First-principles data

Within r2SCAN+U, Cu2GaNdO7Sr2 in Ima2, #46 is found to have a volume of 13.3 Å³/atom. Bi2O21S6 in P-1, #2 was studied in r2SCAN, where its volume equals 13.5 Å³/atom.